{"compound": "YbCl₂", "space_group": "Pbca, No. 61", "experiment": "formation enthalpy -800 kJ/mol (298 K)", "method": "r2SCAN+rVV10", "formation energy per atom [eV/atom]": -2.70}
{"compound": "VMoRuPt", "space_group": "Pmmm", "method": "r²SCAN", "formation energy per atom [eV/atom]": -0.30}
{"compound": "RhPd3Sn2", "space_group": "Pmc21", "method": "r²SCAN", "formation energy per atom [eV/atom]": -0.49}
{"compound": "NaTiSe₂", "space_group": "C2/c, No. 15", "method": "LAK", "remark": "doubtful: it includes the strain energy of another functional's geometry", "formation energy per atom [eV/atom]": -1.24}
{"compound": "Ca₄SnAs₇", "space_group": "Cm, No. 8", "method": "r²SCAN", "formation energy per atom [eV/atom]": -0.81}
{"compound": "WNb3Si3Ge", "space_group": "Pm", "method": "PBEsol", "formation energy per atom [eV/atom]": -0.30}
{"compound": "AgCuAlGaTe4", "space_group": "I-4", "method": "PET-OMat-S+D3(BJ) (machine-learned potential)", "formation energy per atom [eV/atom]": -0.22}
{"compound": "Mg₂HgZn₅Se₈", "space_group": "P3m1, No. 156", "method": "r2SCAN+rVV10", "formation energy per atom [eV/atom]": -0.88}
{"compound": "CuSc2O4", "space_group": "P21/c", "method": "r²SCAN", "formation energy per atom [eV/atom]": -2.91}
{"compound": "Ti₃Ru₅", "space_group": "Cmmm, No. 65", "method": "BEEF-vdW", "remark": "doubtful: it includes the strain energy of another functional's geometry", "formation energy per atom [eV/atom]": -0.41}
{"compound": "Ag₂Ga₁₂Te₁₉", "space_group": "P1, No. 1", "method": "r2SCAN+rVV10", "formation energy per atom [eV/atom]": -0.30}
{"compound": "Ag2PuF6", "space_group": "Immm", "method": "r²SCAN", "formation energy per atom [eV/atom]": -2.70}
{"compound": "InGaAl4N4P2", "space_group": "Cm", "method": "MS2", "remark": "doubtful: it includes the strain energy of another functional's geometry", "formation energy per atom [eV/atom]": -0.59}
{"compound": "BaAl2TiO6", "space_group": "R3", "system": "R3 order with 67% unlike pairs", "method": "PBEsol", "formation energy per atom [eV/atom]": -3.08}
{"compound": "MgZn₂S₃", "space_group": "I4̄m2, No. 119", "method": "PBEsol", "formation energy per atom [eV/atom]": -1.00}
{"compound": "rock-salt HgO", "system": "started as I4/mmm", "experiment": "HgO (Pnma): formation enthalpy -90.71 kJ/mol, or -0.4701 eV/atom (298 K, red form)", "method": "MACE-MPA-0 (machine-learned potential)", "formation energy per atom [eV/atom]": -0.27}
{"compound": "pyrite-type OsS2", "space_group": "Pa-3", "system": "on the r2SCAN structure", "experiment": "formation enthalpy -0.5044 eV/atom (298 K)", "method": "RPA", "formation energy per atom [eV/atom]": -0.45}
{"compound": "zinc-blende ScN", "space_group": "F-43m", "experiment": "ScN (Fm-3m): formation enthalpy -285 kJ/mol, or -1.48 eV/atom (298 K)", "method": "SevenNet-0 (machine-learned potential)", "formation energy per atom [eV/atom]": -1.69}
{"compound": "Li₂AgPbCl₆", "space_group": "C2/c, No. 15", "method": "r2SCAN+rVV10", "formation energy per atom [eV/atom]": -1.42}
{"compound": "Tl₃As₂F₉", "space_group": "P3̄m1, No. 164", "method": "r²SCAN", "formation energy per atom [eV/atom]": -2.05}
{"compound": "Bi₂MgNiO₆", "space_group": "P2₁/c, No. 14", "method": "r2SCAN+U", "formation energy per atom [eV/atom]": -1.50}
{"compound": "Sr2ZrO4", "space_group": "Pbca", "method": "r²SCAN", "formation energy per atom [eV/atom]": -3.40}
{"compound": "NaLiSc₂S₄", "space_group": "P3m1, No. 156", "system": "1 + 1 superlattice", "method": "r²SCAN", "formation energy per atom [eV/atom]": -2.01}
{"compound": "YPdPt6Al4", "space_group": "I-4m2", "method": "r²SCAN", "formation energy per atom [eV/atom]": -1.07}
{"compound": "Ba₃Al₄O₉", "space_group": "P1̄, No. 2", "method": "r²SCAN", "formation energy per atom [eV/atom]": -3.27}
{"compound": "LaRhSi₂", "space_group": "P2₁/m, No. 11", "method": "r²SCAN", "formation energy per atom [eV/atom]": -0.98}
{"compound": "MnCrGeO6", "space_group": "P42nm", "method": "r2SCAN+U", "formation energy per atom [eV/atom]": -1.92}
{"compound": "Y₄InSi", "space_group": "P2₁/m, No. 11", "method": "r²SCAN", "formation energy per atom [eV/atom]": -0.54}
{"compound": "Fr2Pt3S4", "space_group": "Fmmm", "method": "r2SCAN+rVV10", "formation energy per atom [eV/atom]": -0.85}
{"compound": "BaAg₂SiS₃Se", "space_group": "Cmm2, No. 35", "method": "LDA", "remark": "doubtful: it includes the strain energy of another functional's geometry", "formation energy per atom [eV/atom]": -0.91}
{"compound": "RbNiUSe3", "space_group": "Cmcm", "method": "r2SCAN+rVV10", "formation energy per atom [eV/atom]": -1.27}
{"compound": "PrNi₅", "space_group": "P6/mmm, No. 191", "experiment": "formation enthalpy -160.6 kJ/mol (CaCu5 type)", "method": "BLYP", "formation energy per atom [eV/atom]": -0.32}